First-principles data

Hf₂MoO₆ [P1̄, no. 2], (011̄) slab, top layer O, then O and Hf₂MoO₂ by r²SCAN+U => filled surface-state level above Ev 0.82 eV, half the trace of the surface stress tensor (tensile positive) 3.5 N/m
low quartz (SiO₂), arsenic substituting for silicon next to hafnium substituting for silicon (As_Si–Hf_Si) by DFT-r2SCAN (remark: As_Si–Hf_Si(-1) has rearranged away from the named sites; the host may rearrange around As_Si–Hf_Si(-1)) => binding energy for As_Si′ + Hf_Si× -> (As_Si-Hf_Si)′ (positive means attraction) 1.14 eV
Zn2In2S5 [R3m] by DFT-HSE06 => calculated bandgap energy 0.8 eV [observed: band gap 2.7 eV (IIIa, 300 K, direct, E perpendicular to c, absorption)]
LaAcSn₆ [P4/mmm, no. 123] by DFT-r2SCAN => spectral reflectance R(λ) at 450 nm 68 %, spectral reflectance R(λ) at 550 nm 70 %, spectral reflectance R(λ) at 633 nm 73 %, spectral reflectance R(λ) at 650 nm 73 %
Mn₂CoGe [P4/mmm, no. 123] by optPBE-vdW (remark: without LO-TO splitting) => highest Γ-point phonon frequency 298 cm-1
NaTl-type LiCd by DFT-r2SCAN => CIE 1976 lightness 93, CIELAB a* -14, b* 59, chroma in the CIE L*a*b* colour space 61
Ca₃Se₂S [P3̄m1, no. 164] by DFT-HSE06 => calculated smallest direct band-gap energy Eg,dir 3.95 eV, calculated electronic band gap Eg with SOC included 2.87 eV, calculated minimum direct band gap with spin-orbit coupling 3.89 eV
Ti3VC4 [Cmmm] by DFT-r2SCAN => maximum phonon energy 95 meV
Ca2Pd2P [Immm] by DFT-r2SCAN => spectral reflectance R(λ) at 450 nm 40 %, spectral reflectance R(λ) at 550 nm 52 %, spectral reflectance R(λ) at 633 nm 54 %, spectral reflectance R(λ) at 650 nm 53 %
AlPS₄ [C2/m, no. 12], 2D sheet, layer count 1 by HSE06+D3 => calculated Eg^dir 3.492 eV
CsCdVBr₆ [C2, no. 5] by r²SCAN+U+rVV10 shifted to the HSE06 gap => static refractive index n(0) 1.81, clamped-ion dielectric permittivity ε(∞) 3.26, real refractive index (589 nm) 1.86, long-wavelength birefringence 0.031, birefringence at 589 nm 0.045, Vd 16
Mg₂GaSbN₄ [Pmn2₁, no. 31] by DFT-r2SCAN => Kurtz–Perry effective second-harmonic generation coefficient dKP 1.32 pm/V, maximum SHG coefficient d for parallel pump and harmonic polarizations 2.35 pm/V, Miller δ 0.019 pm/V